{"formula": "Ga₁₂FeDy₄", "sg": "Im-3m", "xc": "DFT-r2SCAN", "site moments without 4f moments (Fe) [μB]": 2.35}